According to r2SCAN, orthorhombic NaCuZrSe3 in Cmcm, No. 63 has a unit-cell volume of 529.8 Å³ and a number of atoms in the cell of 24. According to PET-MAD-S 1.6 (machine-learned potential), rhombohedral ordered Si2.5Ge0.5C2 in R3m, No. 160 has a cell volume V (hexagonal axes, 30 atoms) of 379.4 Å³. According to r2SCAN, Sc5HfN4 in C2/m has a conventional cell volume (Z = 2) of 280.5 Å³ and a volume per atom of 14.03 Å³. At the r2SCAN+U+rVV10 level, tetragonal Cs3FeCl5 in I4/mcm, No. 140 shows a unit cell volume (Z = 4) of 1207 Å³. According to r2SCAN, trigonal EuSbSiO6 in P312, No. 149 has a cell volume (9 atoms) of 107.7 Å³ and a volume per atom of 11.97 Å³. According to vdW-DF-cx, δ-TiCu has a unit cell volume of 27.49 Å³ and a number of formula units Z of 1. At the r2SCAN level, tetragonal MnFeGa2 in P4/mmm, No. 123 shows a volume of the conventional unit cell (Z = 1) of 53.84 Å³. According to HSE06, monoclinic YBi3Mo4N12 in C2, No. 5 has a volume of the unit cell of 630.1 Å³ and a number of atoms in the cell of 40. According to r2SCAN, orthorhombic MgAl in Pmma, No. 51 has a volume of the conventional unit cell (4 atoms) of 75.24 Å³. At the HSE06 level, tetragonal ScPb2TaO6 in I4/m, No. 87 shows a conventional cell volume of 266.1 Å³ and a number of formula units Z of 2. According to r2SCAN+rVV10, Cs3Cu5O4 in C2/m has a conventional cell volume of 547.4 Å³ and a number of atoms in the cell of 24. At the r2SCAN level, cubic CoPt3Si8 in Pm-3m, No. 221 shows a cell volume V (Z = 1) of 180.1 Å³.